CaBiGaB2O7 (Cmm2) / r2SCAN (remark: signs depend on the cell's orientation) / second-harmonic coefficient (d31): 1.90 pm/V / second-harmonic coefficient (d33): -0.50 pm/V / second-harmonic coefficient (d32): -0.36 pm/V
tetragonal Zn2OS (I-42d) / r2SCAN (remark: signs depend on the cell's orientation) / second-harmonic coefficient (d14): 2.98 pm/V
Ba2YInTe5 (Cmc21) / r2SCAN (remark: signs depend on the cell's orientation) / second-harmonic coefficient (d31): -67.3 pm/V / second-harmonic coefficient (d32): 15.3 pm/V / second-harmonic coefficient (d33): 5.31 pm/V